| Crystal | Space group | Theory | Result |
|---|---|---|---|
| Sr3TeO6 | P-1 | r2SCAN shifted to the HSE06 gap | refractive index extrapolated to infinite wavelength 1.83; high-frequency relative permittivity 3.35; refractive index at a wavelength of 589 nm 1.86; birefringence in the long-wavelength limit 0.006; 589 nm birefringence 0.006; V_d 49 |
| NiGa2O4 | R3m, No. 160 | r2SCAN+U shifted to the HSE06 gap | refractive index extrapolated to infinite wavelength 1.95; high-frequency relative permittivity 3.79; refractive index at a wavelength of 589 nm 1.99; birefringence in the long-wavelength limit 0.006; 589 nm birefringence 0.011; V_d 30 |
| K3Sc2PuS6 | C2/m | r2SCAN shifted to the HSE06 gap | refractive index extrapolated to infinite wavelength 2.18; high-frequency relative permittivity 4.76; refractive index at a wavelength of 589 nm 2.30; birefringence in the long-wavelength limit 0.181; 589 nm birefringence 0.248; energy at which direct absorption first reaches 1 per micrometre 2.76 eV |
| Ba11InAs9 | Iba2, No. 45 | r2SCAN+rVV10 shifted to the HSE06 gap | refractive index extrapolated to infinite wavelength 3.08; high-frequency relative permittivity 9.50; refractive index at a wavelength of 589 nm 3.92; birefringence in the long-wavelength limit 0.011; 589 nm birefringence 0.435; energy at which direct absorption first reaches 1 per micrometre 1.62 eV |
| ordered Cs0.5Rb0.5TlCl2 | P2/m, No. 10 | r2SCAN+rVV10 shifted to the HSE06 gap | refractive index extrapolated to infinite wavelength 1.79; high-frequency relative permittivity 3.21; refractive index at a wavelength of 589 nm 1.83; birefringence in the long-wavelength limit 0.010; 589 nm birefringence 0.011; V_d 27 |
| Ca4O3(OH)2 | P-3m1, No. 164 | r2SCAN+rVV10 shifted to the HSE06 gap | refractive index extrapolated to infinite wavelength 1.75; high-frequency relative permittivity 3.05; refractive index at a wavelength of 589 nm 1.77; birefringence in the long-wavelength limit 0.011; 589 nm birefringence 0.013; V_d 46 |
| CsMn4Cl9 | I4_1/a, No. 88 | r2SCAN+U+rVV10 shifted to the HSE06 gap | refractive index extrapolated to infinite wavelength 1.79; high-frequency relative permittivity 3.19; refractive index at a wavelength of 589 nm 1.81; birefringence in the long-wavelength limit 0.001; 589 nm birefringence 0.001; V_d 41 |
| Rb3UNp3Se8 | R-3m, No. 166 | r2SCAN+rVV10 shifted to the HSE06 gap | refractive index extrapolated to infinite wavelength 2.32; high-frequency relative permittivity 5.40; refractive index at a wavelength of 589 nm 2.62; birefringence in the long-wavelength limit 0.353; 589 nm birefringence 0.697; energy at which direct absorption first reaches 1 per micrometre 1.83 eV |
| Sr3V2O6 | P-1, No. 2 | r2SCAN+U shifted to the HSE06 gap | refractive index extrapolated to infinite wavelength 2.04; high-frequency relative permittivity 4.17; refractive index at a wavelength of 589 nm 2.13; birefringence in the long-wavelength limit 0.239; 589 nm birefringence 0.360; energy at which direct absorption first reaches 1 per micrometre 2.62 eV |
| PbEu3I8 | P3m1, No. 156 | r2SCAN+rVV10 shifted to the HSE06 gap | refractive index extrapolated to infinite wavelength 2.01; high-frequency relative permittivity 4.05; refractive index at a wavelength of 589 nm 2.10; birefringence in the long-wavelength limit 0.067; 589 nm birefringence 0.102; energy at which direct absorption first reaches 1 per micrometre 2.79 eV |
| Li5CuS3 | C2/c, No. 15 | r2SCAN shifted to the HSE06 gap | refractive index extrapolated to infinite wavelength 2.09; high-frequency relative permittivity 4.37; refractive index at a wavelength of 589 nm 2.17; birefringence in the long-wavelength limit 0.039; 589 nm birefringence 0.061; V_d 19 |
| C19H16BrOP | P2_1, No. 4 | r2SCAN+rVV10 shifted to the HSE06 gap | refractive index extrapolated to infinite wavelength 1.81; high-frequency relative permittivity 3.28; refractive index at a wavelength of 589 nm 1.87; birefringence in the long-wavelength limit 0.109; 589 nm birefringence 0.125; V_d 19 |
| Mo2CrSi6 | C222, No. 21 | r2SCAN shifted to the HSE06 gap | refractive index extrapolated to infinite wavelength 4.86; high-frequency relative permittivity 23.7; refractive index at a wavelength of 589 nm 6.27; birefringence in the long-wavelength limit 0.259; 589 nm birefringence 0.990; energy at which direct absorption first reaches 1 per micrometre 1.22 eV |
| Sr2HTeF | I-4m2, No. 119 | r2SCAN shifted to the HSE06 gap | refractive index extrapolated to infinite wavelength 2.15; high-frequency relative permittivity 4.61; refractive index at a wavelength of 589 nm 2.26; birefringence in the long-wavelength limit 0.064; 589 nm birefringence 0.085; V_d 13 |
| BaGa2SnS6 | C2/c, No. 15 | r2SCAN+rVV10 shifted to the HSE06 gap | refractive index extrapolated to infinite wavelength 2.53; high-frequency relative permittivity 6.42; refractive index at a wavelength of 589 nm 2.74; birefringence in the long-wavelength limit 0.063; 589 nm birefringence 0.139; energy at which direct absorption first reaches 1 per micrometre 1.36 eV |
| NaPbBiS3 | P2_1/m, No. 11 | r2SCAN shifted to the HSE06 gap + SOC | refractive index extrapolated to infinite wavelength 3.32; high-frequency relative permittivity 11.0; refractive index at a wavelength of 589 nm 4.27; birefringence in the long-wavelength limit 0.166; 589 nm birefringence 0.203; energy at which direct absorption first reaches 1 per micrometre 1.35 eV |